With r2SCAN+U, we obtain for Mo4O11 (space group Cc) a density of 4.03 g/cm³. Calculations on amorphous Ga32In24Sn24Zn20 oxide with r2SCAN+rVV10 (remark: a learned potential made the glass) yield a density of 6.12 g/cm³. With r2SCAN+rVV10, we obtain for amorphous Nb35Si7Te58 oxide (remark: a learned potential made the glass) a density of 4.98 g/cm³. Calculations on Si2TeS (space group Cc, monoclinic) with r2SCAN+rVV10 yield a density of 3.42 g/cm³, an energy above competing phases of 75 meV/atom and a cohesive energy of 4.05 eV/atom. With a learned potential, we obtain for amorphous La59Si41 oxynitride with 24% N a density of 5.107 g/cm³, a number density of 66.233 atoms/nm³ and a mean coordination of the cations of 5.805. Calculations on ScNbFe4 (space group F-43m, cubic) with r2SCAN yield a density of 7.10 g/cm³, an energy above competing phases of 7 meV/atom, a cohesive energy of 4.96 eV/atom and a states at Fermi level of 0.70 per eV per atom. Calculations on Mo3Ni11C2 (space group Cmmm, orthorhombic) with r2SCAN yield a density of 8.90 g/cm³, an energy above competing phases of 181 meV/atom, a cohesive energy of 5.06 eV/atom and a states at Fermi level of 0.92 per eV per atom. With r2SCAN, we obtain for Ni2AlSi2 (space group P-3m1, trigonal) a density of 5.32 g/cm³, an energy above competing phases of 97 meV/atom, a cohesive energy of 4.87 eV/atom and a states at Fermi level of 0.24 per eV per atom. With r2SCAN+rVV10, we obtain for a-Hf-Ti-Ta-O (cation ratio Hf:Ti:Ta = 42:31:27) (remark: a learned potential made the glass) a density of 7.488 g/cm³, a Young's modulus of 127.198 GPa, a mean coordination of the cations of 6.080, a mean bond length of 2.030 Å and a formation energy of -3.393 eV/atom. Calculations on Fe-Ta-W metallic glass (13 at.% Ta and 11 at.% W, balance Fe) with r2SCAN (remark: a learned potential made the glass) yield a density of 10.9 g/cm³. With r2SCAN, we obtain for Sr2GaIrO6 (space group C2/m, monoclinic) a density of 7.43 g/cm³. With r2SCAN, we obtain for NaMgTlF4 (space group I4mm, tetragonal) a density of 5.154 g/cm³, a mean distance to the nearest neighbour of 2.124 Å, a lattice constant a of 3.926 Å, a lattice constant c of 13.70 Å and a mean distance from the Na site to its 9 nearest neighbours of 2.679 Å.